Simulation summary

high-temperature WLa2O6, Zr substitutional on La, at (0, 0.04, 0) on Wyckoff site 2a, growth optimized to form this defect; r²SCAN with HSE06 band edges (remark: further charges may be stable); formation energy with Fermi level at valence band top (charge +1): -2.90 eV; formation energy with Fermi level at valence band top (charge 0): 0.53 eV
ZnMg3O4 in P4/mmm, No. 123, N substitutional on O, 1d (0.5, 0.5, 0.5), growth limit minimizing the defect's ΔH_f; r²SCAN with HSE06 band edges; formation energy with Fermi level at valence band top (charge +1): 1.75 eV; formation energy with Fermi level at valence band top (charge 0): 2.73 eV; formation energy with Fermi level at valence band top (charge -1): 4.32 eV